First-principles data

* YCuW2O8 (space group P-1): r²SCAN + SOC (remark: The undoped crystal's own electrons and holes change the coefficient by 10 μV/K or more up to 10¹⁸ per cm³ at 900 K, and the second set's often at heavier doping and lower temperature too. Those values hang on the gap, and on giving electrons and holes the same relaxation time. r2SCAN usually makes a gap too narrow. HSE06 gives these bands a gap of 2.35 eV) intrinsic σ/τ at 600 K 3.3e-05 ×10¹⁸ per Ω m s, intrinsic σ/τ at 900 K 0.0034 ×10¹⁸ per Ω m s
* Cu2MgSiTe4 (space group I-42m): HSE06 + SOC a-axis electrical conductivity per relaxation time σ/τ of the undoped material at 900 K 0.0015 ×10¹⁸ per Ω m s, ratio of c-axis electrical conductivity to relaxation time at 900 K without doping 0.0011 ×10¹⁸ per Ω m s
* NaMgAs (space group #129): HSE06 + SOC a-axis electrical conductivity per relaxation time σ/τ of the undoped material at 900 K 0.00022 ×10¹⁸ per Ω m s, ratio of c-axis electrical conductivity to relaxation time at 900 K without doping 0.00010 ×10¹⁸ per Ω m s
* ErWC₂ (space group #62): r²SCAN + SOC (remark: The undoped crystal's own electrons and holes change the coefficient by 10 μV/K or more up to 10²¹ per cm³ at 300 K, up to 10²¹ at 600 K and up to 10²¹ at 900 K, and the second set's often at heavier doping and lower temperature too. Those values, of which some even have their sign reversed, hang on the overlap, and on giving electrons and holes the same relaxation time. r2SCAN can close a real gap) ratio of c-axis electrical conductivity to relaxation time at 300 K without doping 190 ×10¹⁸ per Ω m s, ratio of c-axis electrical conductivity to relaxation time at 600 K without doping 190 ×10¹⁸ per Ω m s, ratio of c-axis electrical conductivity to relaxation time at 900 K without doping 180 ×10¹⁸ per Ω m s
* MgNb₂O₄ (space group #57): r²SCAN + SOC intrinsic σ/τ at 900 K 0.00092 ×10¹⁸ per Ω m s
* ScNbNi₂Sn₂ (space group #160): HSE06 + SOC a-axis electrical conductivity per relaxation time σ/τ of the undoped material at 300 K 6e-05 ×10¹⁸ per Ω m s, a-axis electrical conductivity per relaxation time σ/τ of the undoped material at 600 K 0.055 ×10¹⁸ per Ω m s, a-axis electrical conductivity per relaxation time σ/τ of the undoped material at 900 K 0.65 ×10¹⁸ per Ω m s, ratio of c-axis electrical conductivity to relaxation time at 300 K without doping 3.5e-05 ×10¹⁸ per Ω m s, ratio of c-axis electrical conductivity to relaxation time at 600 K without doping 0.033 ×10¹⁸ per Ω m s, ratio of c-axis electrical conductivity to relaxation time at 900 K without doping 0.39 ×10¹⁸ per Ω m s
* LaZnSbO (space group #129): r²SCAN + SOC (remark: The undoped crystal's own electrons and holes change the coefficient by 10 μV/K or more up to 10¹⁹ per cm³ at 300 K, up to 10²⁰ at 600 K and up to 10²⁰ at 900 K, and the second set's often at heavier doping and lower temperature too. Those values, of which some even have their sign reversed, hang on the gap, and on giving electrons and holes the same relaxation time. r2SCAN can close a real gap. HSE06 gives these bands a gap of 0.36 eV) intrinsic σ/τ at 300 K 1.1 ×10¹⁸ per Ω m s, intrinsic σ/τ at 600 K 3.1 ×10¹⁸ per Ω m s, intrinsic σ/τ at 900 K 5.9 ×10¹⁸ per Ω m s
* PdSnS (space group #29): r²SCAN + SOC (remark: The undoped crystal's own electrons and holes change the coefficient by 10 μV/K or more up to 10¹⁹ per cm³ at 300 K, up to 10²⁰ at 600 K and up to 10²⁰ at 900 K, and the second set's often at heavier doping and lower temperature too. Those values, of which some even have their sign reversed, hang on the gap, and on giving electrons and holes the same relaxation time. r2SCAN usually makes a gap too narrow. HSE06 gives these bands a gap of 0.33 eV) a-axis electrical conductivity per relaxation time σ/τ of the undoped material at 300 K 0.11 ×10¹⁸ per Ω m s, a-axis electrical conductivity per relaxation time σ/τ of the undoped material at 600 K 1.6 ×10¹⁸ per Ω m s, a-axis electrical conductivity per relaxation time σ/τ of the undoped material at 900 K 5.1 ×10¹⁸ per Ω m s, σ_b/τ (undoped, 300 K) 0.13 ×10¹⁸ per Ω m s, σ_b/τ (undoped, 600 K) 2.1 ×10¹⁸ per Ω m s, σ_b/τ (undoped, 900 K) 7.1 ×10¹⁸ per Ω m s
* Li3LaBi2 (space group P-3m1): HSE06 + SOC intrinsic σ/τ at 300 K 12 ×10¹⁸ per Ω m s, intrinsic σ/τ at 600 K 15 ×10¹⁸ per Ω m s, intrinsic σ/τ at 900 K 20 ×10¹⁸ per Ω m s
* LiBa₂Si₃ (space group #70): HSE06 + SOC a-axis electrical conductivity per relaxation time σ/τ of the undoped material at 300 K 0.0059 ×10¹⁸ per Ω m s, a-axis electrical conductivity per relaxation time σ/τ of the undoped material at 600 K 0.34 ×10¹⁸ per Ω m s, a-axis electrical conductivity per relaxation time σ/τ of the undoped material at 900 K 1.5 ×10¹⁸ per Ω m s, σ_b/τ (undoped, 300 K) 0.0073 ×10¹⁸ per Ω m s, σ_b/τ (undoped, 600 K) 0.50 ×10¹⁸ per Ω m s, σ_b/τ (undoped, 900 K) 2.3 ×10¹⁸ per Ω m s
* C₁₂H₁₀Br₄Hg₂N₄ (space group #2): r²SCAN + SOC (remark: The holes are so heavy that they may hop rather than move in bands, which the calculation assumes) ratio of electrical conductivity to relaxation time along the highest-conductivity axis at 900 K without doping 6.4e-05 ×10¹⁸ per Ω m s, second-largest eigenvalue of the σ/τ tensor at zero doping and 900 K 4.8e-05 ×10¹⁸ per Ω m s, undoped σ/τ along the least conducting axis at 900 K 3.6e-05 ×10¹⁸ per Ω m s
* Cu₂Ga₂Te₃Se (space group #5): HSE06 + SOC ratio of electrical conductivity to relaxation time along the highest-conductivity axis at 600 K without doping 3.2e-05 ×10¹⁸ per Ω m s, ratio of electrical conductivity to relaxation time along the highest-conductivity axis at 900 K without doping 0.0032 ×10¹⁸ per Ω m s, second-largest eigenvalue of the σ/τ tensor at zero doping and 600 K 2.9e-05 ×10¹⁸ per Ω m s, second-largest eigenvalue of the σ/τ tensor at zero doping and 900 K 0.0029 ×10¹⁸ per Ω m s, undoped σ/τ along the least conducting axis at 600 K 2.6e-05 ×10¹⁸ per Ω m s, undoped σ/τ along the least conducting axis at 900 K 0.0024 ×10¹⁸ per Ω m s
* La2S3 (space group Pnma): HSE06 + SOC intrinsic σ/τ at 900 K 0.00018 ×10¹⁸ per Ω m s
* CsSb₂S₄ (space group #2): HSE06 + SOC ratio of electrical conductivity to relaxation time along the highest-conductivity axis at 900 K without doping 9.7e-05 ×10¹⁸ per Ω m s, second-largest eigenvalue of the σ/τ tensor at zero doping and 900 K 3.7e-05 ×10¹⁸ per Ω m s, undoped σ/τ along the least conducting axis at 900 K 1.9e-05 ×10¹⁸ per Ω m s
* Cu2HgGeTeSe3 (space group Cm): r²SCAN + SOC (remark: The undoped crystal's own electrons and holes change the coefficient by 10 μV/K or more up to 10¹⁹ per cm³ at 300 K, up to 10²⁰ at 600 K and up to 10²⁰ at 900 K, and the second set's often at heavier doping and lower temperature too. Those values, of which some even have their sign reversed, hang on the overlap, and on giving electrons and holes the same relaxation time. r2SCAN can close a real gap. HSE06 gives these bands a gap of 0.38 eV) ratio of electrical conductivity to relaxation time along the highest-conductivity axis at 300 K without doping 1.7 ×10¹⁸ per Ω m s, ratio of electrical conductivity to relaxation time along the highest-conductivity axis at 600 K without doping 4.3 ×10¹⁸ per Ω m s, ratio of electrical conductivity to relaxation time along the highest-conductivity axis at 900 K without doping 8.1 ×10¹⁸ per Ω m s, second-largest eigenvalue of the σ/τ tensor at zero doping and 300 K 1.5 ×10¹⁸ per Ω m s, second-largest eigenvalue of the σ/τ tensor at zero doping and 600 K 3.4 ×10¹⁸ per Ω m s, second-largest eigenvalue of the σ/τ tensor at zero doping and 900 K 6.2 ×10¹⁸ per Ω m s
* Ga2Te5 (space group Cc): r²SCAN + SOC (remark: The undoped crystal's own electrons and holes change the coefficient by 10 μV/K or more up to 10¹⁹ per cm³ at 900 K, and the second set's often at heavier doping and lower temperature too. Those values hang on the gap, and on giving electrons and holes the same relaxation time. r2SCAN usually makes a gap too narrow. HSE06 gives these bands a gap of 1.11 eV) ratio of electrical conductivity to relaxation time along the highest-conductivity axis at 600 K without doping 0.0056 ×10¹⁸ per Ω m s, ratio of electrical conductivity to relaxation time along the highest-conductivity axis at 900 K without doping 0.17 ×10¹⁸ per Ω m s, second-largest eigenvalue of the σ/τ tensor at zero doping and 600 K 0.0015 ×10¹⁸ per Ω m s, second-largest eigenvalue of the σ/τ tensor at zero doping and 900 K 0.043 ×10¹⁸ per Ω m s, undoped σ/τ along the least conducting axis at 600 K 0.00073 ×10¹⁸ per Ω m s, undoped σ/τ along the least conducting axis at 900 K 0.020 ×10¹⁸ per Ω m s